Calculated properties

Crystal  Symmetry  Theory  Remark  Result
Sn2In5Mg5  C2/m  r²SCAN  -  unit cell volume (Z = 2) 567.8 Å³
PtRu5CoNb5  Imm2  PBEsol  -  unit cell volume 359.5 Å³; number of atoms in the cell 24
Au2GdSb2  P21/m  PBE+U  -  volume of the unit cell (10 atoms) 252.2 Å³
ordered MoAs0.5P0.5  Imm2  r²SCAN  -  cell volume 122.6 Å³; number of atoms in the cell 8; volume per atom 15.32 Å³
Nb3Zr3SiAs2  P-62m  SevenNet-0 (machine-learned potential)  -  volume of the unit cell 167.5 Å³; number of atoms in the cell 9
ZrAs2O7  P21  r²SCAN  -  volume of the unit cell (Z = 2) 329.6 Å³
Cr2TaCN2  P3m1  PBEsol  -  unit cell volume 53.81 Å³; number of atoms in the cell 6
Co2GeSi  P21  r²SCAN  -  conventional cell volume 90.00 Å³; number of formula units Z 2; volume per atom 11.25 Å³
BONH2  Cc  r²SCAN  -  unit cell volume 122.4 Å³; number of atoms in the cell 20
Mo3Bi2O12  P21/c  PBE+D3  D3 may have made this false; it relaxed far from the starting structure  cell volume V 988.0 Å³; number of formula units Z 4
V4WNb  F-43m  HSE06  -  unit-cell volume 344.5 Å³; number of formula units Z 4
BaCo2Ge  P63/mmc  PBEsol  -  cell volume (8 atoms) 163.4 Å³
Mo3Fe2O12  R-3  r²SCAN+U  -  conventional cell volume (hexagonal axes) 1744 Å³; number of atoms in the cell 102
Ga3YSc6N10  Amm2  PBEsol  -  unit cell volume (Z = 2) 442.5 Å³
Fe14Ca4O25  R32  r²SCANh  -  unit cell volume (hexagonal axes, 129 atoms) 1468 Å³
WTi3C3N  R3m  GFN1-xTB (tight binding)  -  cell volume (hexagonal axes, Z = 3) 226.8 Å³; volume per atom 9.449 Å³
trigonal Te  -  r²SCAN+rVV10  -  unit cell volume (3 atoms) 102.8 Å³
Ga2Mo4Ti  Pmmm  r²SCAN  -  cell volume (70 atoms) 1062 Å³
rock-salt YSe  Fm-3m  PBE  -  unit cell volume 192.1 Å³; number of formula units Z 4
NiSi4P3  Pmn21  r²SCAN  -  cell volume V 286.4 Å³; number of formula units Z 2; volume per atom 17.90 Å³
ScCoNiSi2  P4/nmm  r²SCAN  -  volume of the conventional unit cell (Z = 2) 135.4 Å³
PaGeO4Cl  C2/m  r²SCAN  -  unit-cell volume 452.2 Å³; number of atoms in the cell 28; volume per atom 16.15 Å³
chalcopyrite InAgTe2  -  r²SCAN+rVV10  -  unit cell volume (Z = 4) 536.2 Å³; volume per atom 33.51 Å³
cubic perovskite MnCsF3  -  PBEsol  not the ground state; doubtful  unit cell volume (5 atoms) 80.28 Å³